Calculated properties

Crystal; Symmetry; Case; Theory; Remark; Result; observed
Ba3Ge4Se; No. 186; -; r²SCAN; -; "density 4.92 g cm⁻³; energy relative to the most stable decomposition products 141 meV/atom; cohesive energy per atom 3.95 eV/atom"; -
L12 Mn3Ge; -; -1% biaxial strain in the (001) plane; r²SCAN; -; "density 7.366 g cm⁻³; average nearest-neighbor distance ⟨dNN⟩ 2.648 Å; shortest bond length from Ge to its first coordination sphere 2.648 Å; first-shell Ge bond distance (max.) 2.673 Å; out-of-plane strain normal to (001) 0.892 %"; -
Ni2Ca5Sb; No. 140; -; r²SCAN; -; "density 3.38 g cm⁻³; energy relative to the most stable decomposition products 53 meV/atom; cohesive energy per atom 3.19 eV/atom; total density of states (TDOS) at EF 0.51 per eV per atom"; -
Sc4KAs3Te2; No. 194; -; r²SCAN; -; "density 4.71 g cm⁻³; energy relative to the most stable decomposition products 46 meV/atom; cohesive energy per atom 4.52 eV/atom; total density of states (TDOS) at EF 0.13 per eV per atom"; -
Nb3GaO9; No. 26; -; r²SCAN; -; density 5.21 g cm⁻³; -
Cs15NaCa16I16Br32; Fmm2; -; r2SCAN0; -; "density 3.83 g cm⁻³; energy relative to the most stable decomposition products 14 meV/atom"; -
MgMnSe2; P-4m2; -; r²SCAN; -; "density 3.84 g cm⁻³; energy relative to the most stable decomposition products 7 meV/atom; cohesive energy per atom 3.70 eV/atom"; -
cubic RbClO4; F-43m; -; r²SCAN; -; "density 2.78 g cm⁻³; energy relative to the most stable decomposition products 72 meV/atom; cohesive energy per atom 2.89 eV/atom"; RbClO4 (Pnma): density 3.01 g/cm³
V2GdO4; No. 70; -; r2SCAN+U+rVV10; -; "density 6.73 g cm⁻³; energy relative to the most stable decomposition products 59 meV/atom"; -
OsCe3; No. 62; -; r²SCAN; -; density 8.97 g cm⁻³; -
Cs4OsO4; C2/m; -; r²SCAN; -; "density 5.82 g cm⁻³; energy relative to the most stable decomposition products -48 meV/atom; cohesive energy per atom 3.88 eV/atom"; -
BaCaAu4Si4; Cmmm; -; r²SCAN; -; "density 8.900 g cm⁻³; average nearest-neighbor distance ⟨dNN⟩ 2.653 Å; a-axis length 6.285 Å; lattice parameter b 10.10 Å; c lattice constant 6.332 Å; mean separation ⟨d⟩ between calcium and its 16 closest neighbors 3.356 Å"; -
ScSi3; Cmcm; -; r²SCAN; -; "density 2.82 g cm⁻³; energy relative to the most stable decomposition products 166 meV/atom; cohesive energy per atom 4.78 eV/atom; total density of states (TDOS) at EF 0.34 per eV per atom"; -
amorphous Si82Sr12Mg6 oxide; -; -; a learned potential; -; "density 2.511 g cm⁻³; number density n 66.507 atoms/nm³; mean cation coordination number 4.340"; -
V2BrClF4; No. 10; -; r2SCAN+U+rVV10; -; "density 3.12 g cm⁻³; energy relative to the most stable decomposition products 33 meV/atom"; -
Zr3Si; No. 86; no spin; r²SCAN; -; "density 6.06 g cm⁻³; cohesive energy per atom 6.03 eV/atom; total density of states (TDOS) at EF 1.02 per eV per atom"; -
Al3Ni2; No. 139; -; r²SCAN; -; "density 5.284 g cm⁻³; average nearest-neighbor distance ⟨dNN⟩ 2.459 Å; a-axis length 2.970 Å; c lattice constant 14.13 Å; mean separation ⟨d⟩ between nickel and its 14 closest neighbors 2.690 Å"; Al3Ni2 (P-3m1): density 4.787 g/cm³ (X-ray)
amorphous La43Al37Hf20 oxide; -; -; r2SCAN+rVV10; a learned potential made the glass; "density 5.914 g cm⁻³; modulus of elasticity 92.646 GPa; mean cation coordination number 5.749; mean bond distance 2.219 Å; formation energy -3.570 eV/atom"; -
amorphous Ge24Sb23Te53; -; -; a learned potential; -; "density 5.797 g cm⁻³; number density n 30.878 atoms/nm³; average coordination 3.185"; -
amorphous Ge42Se58; -; -; r2SCAN+rVV10; a learned potential made the glass; density 4.53 g cm⁻³; -
NdAsSe; No. 38; -; r2SCAN+rVV10; -; "density 6.78 g cm⁻³; energy relative to the most stable decomposition products 10 meV/atom"; -
Al2C2N2; No. 115; -; r²SCAN; -; "density 2.40 g cm⁻³; energy relative to the most stable decomposition products 709 meV/atom; cohesive energy per atom 5.71 eV/atom"; -
KAgS; Pnma; -; r²SCAN; -; "density 3.13 g cm⁻³; energy relative to the most stable decomposition products -20 meV/atom; cohesive energy per atom 3.03 eV/atom"; -
SrCu2OSe; Cmcm; -; r²SCAN; -; density 6.42 g cm⁻³; -
Pt12RhIr2; No. 87; -; r²SCAN; -; "density 20.76 g cm⁻³; average nearest-neighbor distance ⟨dNN⟩ 2.756 Å; a-axis length 6.207 Å; c lattice constant 11.74 Å; mean separation ⟨d⟩ between rhodium and its 12 closest neighbors 2.772 Å; mean separation ⟨d⟩ between iridium and its 12 closest neighbors 2.767 Å"; -
rock-salt PbSe; No. 225; -; rev-vdW-DF2; -; "density 8.11 g cm⁻³; energy relative to the most stable decomposition products -310 meV/atom"; density 8.15 g/cm³ (cubic)
TlBi2; P6/mmm; -; r2SCAN+rVV10; -; "density 11.00 g cm⁻³; cohesive energy per atom 2.46 eV/atom; total density of states (TDOS) at EF 0.46 per eV per atom"; -
LiMgHgAs; F-43m; -; HSE; -; "density 6.624 g cm⁻³; average nearest-neighbor distance ⟨dNN⟩ 2.923 Å; a-axis length 6.751 Å; As-site bond length averaged over the 8 nearest neighbours 2.923 Å"; -
AgYCaSrSe4; No. 10; -; HSE; -; "density 5.042 g cm⁻³; average nearest-neighbor distance ⟨dNN⟩ 2.916 Å; a-axis length 7.208 Å; lattice parameter b 4.211 Å; c lattice constant 7.360 Å; lattice parameter β (conventional cell) 109.2 °"; -
AlBPN; No. 160; -; r2SCAN+rVV10; -; "density 3.00 g cm⁻³; energy relative to the most stable decomposition products 186 meV/atom; cohesive energy per atom 5.50 eV/atom"; -
Ti24Ge5N21; No. 164; -; GGA-PBEsol; -; "density 5.72 g cm⁻³; energy relative to the most stable decomposition products 14 meV/atom; total density of states (TDOS) at EF 0.44 per eV per atom"; -
Fe7Mn2; No. 164; -; r²SCAN; -; density 7.39 g cm⁻³; -